crystal, space group, functional, Sommerfeld coefficient γ [mJ/(mol K²)]
N5Sc4Ti, "I4/m, #87", PBEsol with the coupling to phonons, 5.00
Al4C5Ta2, "R-3m, #166", PBEsol with the coupling to phonons, 5.79